formula & symmetry & method & result \\
\hline
Co$_{3}$Fe$_{3}$B$_{2}$Te & P4$_{2}$/mcm & r2SCAN & volume of the unit cell (Z = 4) 425.2 Å³; volume per atom 11.81 Å³ \\
Ni$_{9}$GeSb$_{2}$ & P4/mmm & PET-OMat-S (machine-learned potential) & volume of the unit cell 148.6 Å³; number of atoms in the cell 12 \\
CuAgF$_{3}$ & P2$_{1}$/c & r2SCAN+U+rVV10 & volume of the conventional unit cell (Z = 4) 244.0 Å³; volume per atom 12.20 Å³ \\
InTl$_{2}$Cs$_{3}$O$_{6}$ & C2/m & r2SCAN & unit-cell volume (Z = 2) 428.6 Å³; volume per atom 17.86 Å³ \\
PdPt5B4 & C2 & MS-B86bl & unit cell volume (20 atoms) 241.5 Å³; volume per atom 12.08 Å³ \\
GeBi2Te4 & R-3m & r2SCAN+rVV10 & volume of the conventional unit cell (hexagonal axes) 682.5 Å³; number of formula units Z 3 \\
bridgmanite (MgSiO3) & Pnma & MACE-MPA-0 (machine-learned potential) & cell volume V (20 atoms) 168.8 Å³ \\
Mg$_{4}$GeSiO$_{8}$ & P3m1 & rigid-ion Morse (force field) & volume of the conventional unit cell 155.3 Å³; number of formula units Z 1 \\